## RbBeVO4 [F-43m]
r2SCAN results
ρ: 3.10 g/cm³
E_compound − E_competing phases: -15 meV per atom
cohesive energy (E_coh): 5.62 eV/atom

## lead(II) iodide [P4/mmm]
PBE results
ρ: 5.48 g/cm³
E_compound − E_competing phases: 147 meV per atom
cohesive energy (E_coh): 2.38 eV/atom
experimental value: PbI2 (P-3m1): cohesive energy = 139.7 kcal/mol; PbI2 (hexagonal, P-3m1): density = 6160 kg/m³ (298 K)

## KAgF3 [Pm-3m]
r2SCAN results
ρ: 4.21 g/cm³
E_compound − E_competing phases: 6 meV per atom
cohesive energy (E_coh): 3.31 eV/atom
DOS(EF): 0.27 per eV per atom

## Ta2PtAl5 [P4/mmm]
r2SCAN results
ρ: 9.072 g/cm³
nearest-neighbor distance averaged over all atoms: 2.730 angstrom
unit cell dimension a: 3.861 angstrom
c-axis length: 8.493 angstrom
⟨d⟩ from the Pt site to its 12 NNs: 2.813 angstrom